formula, symmetry, theory, energy above hull [meV/atom], cohesive energy [eV/atom], density [g/cm³], formation energy with spin-orbit coupling [eV/atom]
Sc3SeI4Br3, P3m1, r²SCAN+rVV10, 28, 4.01, 4.41, -1.668